DFT results

Within PET-OMat-S (machine-learned potential), Mn3Si (Fm-3m) (-1.2% uniaxial strain along [001]) is found to have a minimum optical phonon frequency ω_min at the Γ point (imaginary modes negative) of 225.5 cm^-1.
Within GGA-PBEsol, KLiS (P-6m2) is found to have a minimum optical phonon frequency ω_min at the Γ point (imaginary modes negative) of 129.9 cm^-1, an orientationally averaged electronic relative permittivity εr,∞ of 3.639, an average κL at 300 K of 3.519 W/m-K, a lattice thermal conductivity perpendicular to the c axis at 300 K of 4.010 W/m-K, a lattice contribution to the c-axis thermal conductivity at 300 K of 2.536 W/m-K and an orientation-averaged phonon thermal conductivity at 300 K for isotopically pure material of 3.584 W/m-K.
LuCuSi (P63mc) (+3% biaxial strain in the (0001) plane, other dimensions held) was studied in PET-OMat-S (machine-learned potential), where its minimum optical phonon frequency ω_min at the Γ point (imaginary modes negative) equals 88.47 cm^-1.
Within r²SCAN, CdBe4SSe4 (I-4m2) is found to have a minimum optical phonon frequency ω_min at the Γ point (imaginary modes negative) of 49.89 cm^-1, an orientationally averaged electronic relative permittivity εr,∞ of 5.737, a directionally averaged long-wavelength refractive index of 2.395 and a ne − no of 0.051.
TiNbCuAl5 (P4/mmm) was studied in PET-OMat-S (machine-learned potential), where its minimum optical phonon frequency ω_min at the Γ point (imaginary modes negative) equals 47.93 cm^-1.
CoMoAs2 (P63/mmc) was studied in HSE06, where its minimum optical phonon frequency ω_min at the Γ point (imaginary modes negative) equals 115.9 cm^-1.
Within r²SCAN, LiIrSe2 (R-3m) (-3% biaxial strain in the (11-20) plane) is found to have a minimum optical phonon frequency ω_min at the Γ point (imaginary modes negative) of 100.3 cm^-1.
Within GGA-PBEsol, Ba3Sc2ZrO9 (P-3m1) (+1.5% biaxial strain in the (11-20) plane) is found to have a minimum optical phonon frequency ω_min at the Γ point (imaginary modes negative) of 74.46 cm^-1.
Within r²SCAN+rVV10, Sn2PtSSe5 (P3m1) (at 6 GPa) is found to have a minimum optical phonon frequency ω_min at the Γ point (imaginary modes negative) of 36.46 cm^-1.
CdCN2 (R-3m) (-1.5% uniaxial strain along [11-20]) was studied in r²SCAN, where its minimum optical phonon frequency ω_min at the Γ point (imaginary modes negative) equals 191.1 cm^-1, its orientationally averaged electronic relative permittivity εr,∞ equals 4.150 and its directionally averaged long-wavelength refractive index equals 2.037.
CsRbMgSe2 (I-4m2) was studied in LDA, where its minimum optical phonon frequency ω_min at the Γ point (imaginary modes negative) equals -56.63 cm^-1.
C28H22O2S4 (P21/c) (at 2 GPa) was studied in r²SCAN+D3(BJ), where its minimum optical phonon frequency ω_min at the Γ point (imaginary modes negative) equals 15.48 cm^-1.
Tl2CdF4 (I4/mmm) was studied in HSEsol, where its minimum optical phonon frequency ω_min at the Γ point (imaginary modes negative) equals -45.51 cm^-1.
Ni2CuAl3 (Cmmm) was studied in GGA-PBEsol, where its minimum optical phonon frequency ω_min at the Γ point (imaginary modes negative) equals 79.29 cm^-1.
Within N12, CuSc2AsS2 (I-4m2) is found to have a minimum optical phonon frequency ω_min at the Γ point (imaginary modes negative) of 31.26 cm^-1.
Within r²SCAN, CdBe7S5Se3 (P3m1) (+1.5% biaxial strain in the (0001) plane) is found to have a minimum optical phonon frequency ω_min at the Γ point (imaginary modes negative) of 38.68 cm^-1, an orientationally averaged electronic relative permittivity εr,∞ of 5.269, a directionally averaged long-wavelength refractive index of 2.295 and a ne − no of 0.032.
Within PET-MAD-S 1.6 (machine-learned potential), Ti5Pt3 (Cmmm) is found to have a minimum optical phonon frequency ω_min at the Γ point (imaginary modes negative) of 60.95 cm^-1.
Within r²SCAN, ordered ScTlS0.5Se1.5 (P3m1) is found to have a minimum optical phonon frequency ω_min at the Γ point (imaginary modes negative) of 33.19 cm^-1, an orientationally averaged electronic relative permittivity εr,∞ of 8.596 and a directionally averaged long-wavelength refractive index of 2.932.
Within GGA-PBEsol, Mo4Cu (I4/m) is found to have a minimum optical phonon frequency ω_min at the Γ point (imaginary modes negative) of 143.3 cm^-1, a phonon-limited in-plane resistivity ρab at 300 K of 46.92 micro-ohm cm, a c-axis resistivity due to electron-phonon scattering at 300 K of 29.33 micro-ohm cm, an electron-phonon coupling constant λ of 0.857 and a mean free path le of conduction electrons at 300 K of 2.736 nm.
Within GGA-PBEsol, UCoGa5 (P4/mmm) (+1% uniaxial strain along [001]) is found to have a minimum optical phonon frequency ω_min at the Γ point (imaginary modes negative) of 105.1 cm^-1.
Within MACE-MPA-0 (machine-learned potential), CaIrPtSi2 (I-4m2) is found to have a minimum optical phonon frequency ω_min at the Γ point (imaginary modes negative) of 86.29 cm^-1.
Within GGA-PBEsol, WO2 (Fm-3m) (at 15 GPa) is found to have a minimum optical phonon frequency ω_min at the Γ point (imaginary modes negative) of -105.8 cm^-1.
Within LDA, ordered Zn0.75Cd0.25Sn2 (Pm-3m) (remark: doubtful: differences from other cells or methods may come from unequal k-meshes, smearings or other settings) is found to have a minimum optical phonon frequency ω_min at the Γ point (imaginary modes negative) of 39.63 cm^-1.
Within PET-MAD-S 1.6 (machine-learned potential), KRhS2 (P-3m1) is found to have a minimum optical phonon frequency ω_min at the Γ point (imaginary modes negative) of 103.8 cm^-1.
Within r²SCAN, Ti2MoWGe4Si4 (C222) is found to have a minimum optical phonon frequency ω_min at the Γ point (imaginary modes negative) of 102.0 cm^-1.
Within r²SCAN, ordered LaOCl0.5I0.5 (P4mm) is found to have a minimum optical phonon frequency ω_min at the Γ point (imaginary modes negative) of 70.79 cm^-1, an average κL at 300 K of 3.947 W/m-K, a lattice thermal conductivity perpendicular to the c axis at 300 K of 5.441 W/m-K, a lattice contribution to the c-axis thermal conductivity at 300 K of 0.957 W/m-K and an orientation-averaged phonon thermal conductivity at 300 K for isotopically pure material of 3.959 W/m-K.
Nb5Cu (P4/mmm) was studied in GGA-PBEsol, where its minimum optical phonon frequency ω_min at the Γ point (imaginary modes negative) equals 82.74 cm^-1.
Ba2PdH4 (I4/mmm) was studied in MACE-MPA-0 (machine-learned potential), where its minimum optical phonon frequency ω_min at the Γ point (imaginary modes negative) equals 59.43 cm^-1.
ZrGeSb (P4/nmm) (+1% uniaxial strain along [001]) was studied in GGA-PBEsol, where its minimum optical phonon frequency ω_min at the Γ point (imaginary modes negative) equals 99.88 cm^-1.
Ba2LaBiO6 (C2/m) (-1.5% uniaxial strain along [010]) was studied in GGA-PBEsol, where its minimum optical phonon frequency ω_min at the Γ point (imaginary modes negative) equals 58.32 cm^-1.
Within GGA-PBEsol, CoCr2SnO6 (R3) is found to have a minimum optical phonon frequency ω_min at the Γ point (imaginary modes negative) of 163.9 cm^-1.
EuAgSeF (P4/nmm) (+3% uniaxial strain along [110]) was studied in HSE06, where its minimum optical phonon frequency ω_min at the Γ point (imaginary modes negative) equals 43.35 cm^-1.